DFT results

We ran HSE on tetragonal Mg4SnGe (P4/mmm, no. 123) (remark: doubtful: it includes the strain energy of another functional's geometry) and found that its mixing energy relative to Mg2Ge and Mg2Sn in the Fm-3m structure is 17.26 meV per atom.